{"compound": "Cr₂HfN₅Zr₂", "space_group": "C2/m", "method": "r2SCAN", "remark": "another spin order may be lower", "total magnetic moment per formula unit [μB]": 5.52}
{"compound": "Nb₃Ni", "space_group": "Pm3̄n", "method": "r2SCAN", "total spin moment per formula unit [μB]": 0.00}
{"compound": "Au₂CuNbSe₄", "space_group": "P4̄2m", "method": "r²SCAN+rVV10", "magnetic moment [μB/formula unit]": 0.00}
{"compound": "NH2Cl", "space_group": "P21", "method": "r²SCAN+D4", "total spin moment per formula unit [μB]": 0.00}